{"formula": "tetragonal In1 Se1", "sg": "I4/mmm, no. 139", "lab value": "In1 Se1 (phase not stated): density = 5.55 g/cm³", "xc": "r2SCAN", "distance to the convex hull [meV atom⁻¹]": 76, "cohesive energy Ec [eV per atom]": 3.07, "electronic density of states at the Fermi level N(EF) [per eV per atom]": 0.04, "bare electronic specific heat coefficient γ [mJ/(mol K²)]": 0.18, "density ρ [g/cc]": 6.43}
{"formula": "orthorhombic Al5 Hf6 Nb1", "sg": "Cmmm, no. 65", "xc": "r2SCAN", "distance to the convex hull [meV atom⁻¹]": 107, "cohesive energy Ec [eV per atom]": 5.55, "electronic density of states at the Fermi level N(EF) [per eV per atom]": 0.61, "bare electronic specific heat coefficient γ [mJ/(mol K²)]": 17.3, "density ρ [g/cc]": 9.53, "formation energy per atom including spin-orbit coupling [eV per atom]": -0.332}
{"formula": "Ni3Sn2 with 5 of 12 Ni atoms replaced by Pd and 2 of 8 Sn atoms by Al", "xc": "r2SCAN", "remark": "it fails the test of stability", "(V_compound − V_elements)/V_elements [%]": -9.31, "enthalpy of formation from the elements [eV/atom]": -0.432, "energy relative to competing phases [eV/atom]": 0.055}
{"formula": "orthorhombic Ge2 Ni1 Pt3", "sg": "Ibam, no. 72", "xc": "r2SCAN", "distance to the convex hull [meV atom⁻¹]": 64, "cohesive energy Ec [eV per atom]": 5.24, "electronic density of states at the Fermi level N(EF) [per eV per atom]": 0.19, "bare electronic specific heat coefficient γ [mJ/(mol K²)]": 2.70, "density ρ [g/cc]": 14.77, "formation energy per atom including spin-orbit coupling [eV per atom]": -0.298}
{"formula": "RuCoNi3Ag3", "sg": "P1", "xc": "PBEsol+DMFT", "Sommerfeld coefficient γ [mJ/(mol K²)]": 133.28}
{"formula": "orthorhombic Co4 Ni1 Rh3", "sg": "Pmm2, no. 25", "xc": "PBEsol+DMFT", "Sommerfeld coefficient γ [mJ/(mol K²)]": 107.04}
{"formula": "orthorhombic Co1 Cr1 P1", "sg": "Pnma, no. 62", "xc": "PBEsol+DMFT", "Sommerfeld coefficient γ [mJ/(mol K²)]": 18.225}
{"formula": "cubic Ba1 In1 Pt1", "sg": "P2_13, no. 198", "xc": "r2SCAN", "distance to the convex hull [meV atom⁻¹]": 0.0, "cohesive energy Ec [eV per atom]": 4.20, "electronic density of states at the Fermi level N(EF) [per eV per atom]": 0.52, "bare electronic specific heat coefficient γ [mJ/(mol K²)]": 3.66, "density ρ [g/cc]": 7.92, "formation energy per atom including spin-orbit coupling [eV per atom]": -0.797}